First-principles data

ZnCr2VO6 (P1) by r2SCAN+U and HSE06 => maximum longitudinal piezoelectric modulus e 1.58 C m⁻², maximum d_33 over all directions 7.3 pC/N, largest shear component of the piezoelectric strain tensor 12.2 pC/N, magnitude of d_h 4.3 pC/N, maximum g_33 over all directions 53.0 mV m/N, max. coupling kt² 5.8 %
trigonal Cm2TeS2 (P-3m1) by r2SCAN+rVV10 => net magnetic moment 0.00 μB per formula unit